DFT results

r2SCAN gives Yb2ScTaO6 (P-1) a conventional cell volume (20 atoms) of 264.6 Å³ and a volume per atom of 13.23 Å³.
PET-OMat-S (machine-learned potential) gives W4C3 (R3m) a conventional cell volume (hexagonal axes, 21 atoms) of 238.9 Å³ and a volume per atom of 11.37 Å³.
r2SCAN gives V2O5 (C2/m) a conventional cell volume (Z = 2) of 197.2 Å³.
r2SCAN predicts that Sc4Ge2C (I4/mmm) has a conventional cell volume (14 atoms) of 265.7 Å³.
PET-MAD-S 1.6 (machine-learned potential) gives Cs2RbAgF6 (Fm-3m) a conventional cell volume of 837.1 Å³, a number of atoms in the cell of 40 and a volume per atom of 20.93 Å³.
PET-OMAD-S (machine-learned potential) predicts that WB2 (Pmmn) has a conventional cell volume of 56.49 Å³, a number of formula units Z of 2 and a volume per atom of 9.414 Å³.
r2SCAN gives Sr2ScReO6 (P2_1/c) a conventional cell volume of 256.6 Å³, a number of formula units Z of 2 and a volume per atom of 12.83 Å³.
r2SCAN gives CuAlSeS (I2_12_12_1) a conventional cell volume of 318.7 Å³ and a number of atoms in the cell of 16.